DFT results

Cd3ZnSe4 (space group P-43m), temperature: 300 by Boltzmann equation in the hybrid HSE06 -> mean lattice thermal conductivity at 300 K by the Boltzmann equation in HSE06 6.88 W/(m K), lattice thermal conductivity in its worst direction at 300 K by the Boltzmann equation in HSE06 6.88 W/(m K), ratio of the best direction's lattice thermal conductivity to the worst's at 300 K by the Boltzmann equation in HSE06 1.00, mean width of the phonons, as a share of their frequency, at 300 K by the Boltzmann equation in HSE06 2.11 %